{"compound": "NbReO₆", "space_group": "C2/m", "method": "DFT-r2SCAN", "atomic volume [Å³/atom]": 16}
{"compound": "ScCuAu", "space_group": "Cmcm", "method": "DFT-r2SCAN", "atomic volume [Å³/atom]": 17}